[DFT-r2SCAN] Sr2Si2O5(OH)2·H2O (Fdd2): unit-cell volume = 1464 Å³, number of atoms in the cell = 128, volume per atom = 11.44 Å³
[DFT-HSE06] Ta6Pt7 (R-3m): unit-cell volume (hexagonal axes, Z = 3) = 641.7 Å³
[r²SCAN+U+rVV10] Bi2FePdO6 (P-1): unit-cell volume (Z = 1) = 145.9 Å³
[PET-MAD-S 1.6 (machine-learned potential)] Mg3Zn2Se2Te3 (R3m): unit-cell volume (hexagonal axes) = 864.4 Å³, number of atoms in the cell = 30
[PET-OMat-S (machine-learned potential)] NaCl-type NaI: unit-cell volume = 279.5 Å³, number of formula units Z = 4
[vdW-DF3-opt2] CdSnGe2O6 (R3) (remark: doubtful: it relaxed to a cell whose proportions differ from the given one's by over 8%): unit-cell volume (hexagonal axes) = 386.5 Å³, number of formula units Z = 3
[DFT-PBEsol] RbK3N4F2 (Cm): unit-cell volume = 376.4 Å³, number of formula units Z = 2
[DFT-PBEsol] BaMgAgBi (F-43m): unit-cell volume = 455.4 Å³, number of formula units Z = 4
[DFT-PBEsol] cubic BP: unit-cell volume (Z = 4) = 92.38 Å³, volume per atom = 11.55 Å³
[DFT-r2SCAN] Ba2HfZrO6 (Fm-3m): unit-cell volume (40 atoms) = 588.8 Å³, volume per atom = 14.72 Å³
[DFT-HSE06] MoB2 (Pmmn): unit-cell volume (6 atoms) = 56.19 Å³
[optB88-vdW] SrGa2P2 (P6_3/mmc): unit-cell volume (Z = 2) = 232.1 Å³
[SevenNet-0 (machine-learned potential)] K2Na5AgSe4 (Cm): unit-cell volume = 652.5 Å³, number of formula units Z = 2
[PET-MAD-S 1.6 (machine-learned potential)] YVIr2Sb2 (Pmn2_1): unit-cell volume = 251.9 Å³, number of formula units Z = 2, volume per atom = 20.99 Å³
[DFT-r2SCAN] WB (I4_1/amd): unit-cell volume (16 atoms) = 233.0 Å³
[PET-OMAD-S (machine-learned potential)] CdAlSbS (R3m): unit-cell volume (hexagonal axes, Z = 3) = 321.1 Å³
[DFT-r2SCAN] CoIrGa2 (P4/mmm): unit-cell volume (4 atoms) = 52.28 Å³, volume per atom = 13.07 Å³
[r²SCAN+rVV10] ZnTiSb2O6 (P-1): unit-cell volume (80 atoms) = 1078 Å³
[DFT-r2SCAN] In3Mo15S19 (P2_1/m): unit-cell volume = 1487 Å³, number of formula units Z = 2
[DFT-HSE06] In4GaPSb4 (R3m): unit-cell volume (hexagonal axes) = 956.8 Å³, number of atoms in the cell = 30
[DFT (LDA)] CaCuRuGe2 (I-4m2): unit-cell volume = 168.4 Å³, number of formula units Z = 2
[DFT-r2SCAN] Cu2In3Sn2 (C2/m): unit-cell volume = 303.2 Å³, number of formula units Z = 2
[PET-OMat-S (machine-learned potential)] ScTaPd6 (Cmmm): unit-cell volume (48 atoms) = 754.2 Å³
[r²SCAN+rVV10] Rb8O3I2 (C2/m): unit-cell volume = 996.3 Å³, number of formula units Z = 2